Computed values

r2SCAN+rVV10 predicts that AlGaMgSe$_4$ (I-4, tetragonal) has a cell volume (14 atoms) of 351.0 Å³. r2SCAN+rVV10 predicts that MgCoSe2 (R3m) has a volume of the conventional unit cell (hexagonal axes) of 283.1 Å³ and a number of atoms in the cell of 12. r²SCAN gives LaIrSiC (P4/nmm) a unit cell volume (8 atoms) of 138.6 Å³. GGA-PBEsol gives Ga5InAs6 (P3m1) a unit-cell volume of 283.5 Å³ and a number of atoms in the cell of 12. LAK predicts that Mg2GeSe4 (Pnma) has a volume of the unit cell (Z = 4) of 687.1 Å³. r²SCAN gives Zn$_2$As$_2$O$_7$ (C2/m, monoclinic) a unit-cell volume (Z = 2) of 261.6 Å³ and a volume per atom of 11.89 Å³. rev-vdW-DF2 predicts that InTlLa$_3$ (Imm2, orthorhombic) has a cell volume V (Z = 2) of 331.4 Å³ and a volume per atom of 33.14 Å³. r²SCAN gives Ta2V4Ge3C3 (C2/c) a unit cell volume (Z = 4) of 601.9 Å³ and a volume per atom of 12.54 Å³. r²SCAN gives SrAu3Pb (P4/nmm) a volume of the unit cell (Z = 2) of 251.1 Å³. GGA-PBEsol predicts that Heusler GaMnCo$_2$ (Fm-3m, cubic) has a unit cell volume (Z = 4) of 180.9 Å³ and a volume per atom of 11.31 Å³. MACE-MPA-0 (machine-learned potential) gives pyrochlore TaAgO$_3$ a volume of the conventional unit cell of 1171 Å³ and a number of formula units Z of 16. r2SCAN+SOC predicts that ZnTi$_2$N (P6$_3$/mmc, hexagonal) has a cell volume (8 atoms) of 104.1 Å³. r²SCAN gives SnNiDy (Pnma, orthorhombic) a unit cell volume (Z = 4) of 240.7 Å³. HSE gives GaNbSc (P4/nmm, tetragonal) a cell volume of 116.4 Å³ and a number of atoms in the cell of 6. r²SCAN gives IrRh$_2$Fe$_2$Y$_2$B$_4$ (Fmmm, orthorhombic) a unit cell volume (44 atoms) of 583.0 Å³. r2SCAN+U predicts that FeCuYBaO$_5$ (P4/nmm, tetragonal) has a volume of the unit cell (Z = 2) of 229.7 Å³. r²SCAN predicts that NiRhAs (P4/nmm) has a volume of the unit cell (6 atoms) of 78.48 Å³ and a volume per atom of 13.08 Å³. SevenNet-0 (machine-learned potential) predicts that TaLaCa$_2$O$_6$ (C2/m, monoclinic) has a unit cell volume of 291.5 Å³ and a number of formula units Z of 2. r²SCAN predicts that LiNbO3-type TaLiO$_3$ has a conventional cell volume (hexagonal axes) of 315.4 Å³ and a number of formula units Z of 6. GGA-PBE predicts that L21 SnHfNi$_2$ has a unit cell volume of 248.5 Å³, a number of atoms in the cell of 16 and a volume per atom of 15.53 Å³. GGA-PBE predicts that In2AlGaO6 (R3) has a unit-cell volume (hexagonal axes, 30 atoms) of 331.0 Å³. PET-MAD-S 1.6 (machine-learned potential) predicts that AlSb (F-43m) has a volume of the unit cell (Z = 4) of 236.6 Å³ and a volume per atom of 29.58 Å³. r²SCAN gives Nb$_3$TaSe$_2$ (C2/m, monoclinic) a unit cell volume of 449.3 Å³ and a number of formula units Z of 4. r²SCAN gives Co2SnSi2 (P-3m1) a unit-cell volume of 69.00 Å³, a number of atoms in the cell of 5 and a volume per atom of 13.80 Å³. HSE gives Zn$_3$Pb$_2$STe$_4$ (R3m, rhombohedral) a volume of the unit cell (hexagonal axes, Z = 3) of 987.4 Å³. r²SCAN gives Sc2Zr2Tl4C3 (P-3m1) a unit-cell volume of 214.8 Å³ and a number of atoms in the cell of 11. GGA-PBEsol predicts that AlCsO$_2$ (Fd-3m, cubic) has a volume of the conventional unit cell (32 atoms) of 535.5 Å³ and a volume per atom of 16.73 Å³. GGA-PBEsol predicts that TiHfMoNbO$_8$ (P2, monoclinic) has a conventional cell volume of 152.2 Å³ and a number of atoms in the cell of 12. PET-OMat-S (machine-learned potential) gives Y4Co3Ga (Pmm2) a cell volume V of 168.9 Å³, a number of formula units Z of 1 and a volume per atom of 21.11 Å³. r2SCAN+rVV10 gives SiF (R-3m, rhombohedral) a conventional cell volume (hexagonal axes, Z = 6) of 222.2 Å³ and a volume per atom of 18.52 Å³. r2SCAN+rVV10 predicts that Al$_2$CoO$_4$ spinel has a unit cell volume of 527.0 Å³ and a number of formula units Z of 8. r²SCAN predicts that TaKO$_3$ (Pnma, orthorhombic) has a unit cell volume (20 atoms) of 304.4 Å³ and a volume per atom of 15.22 Å³.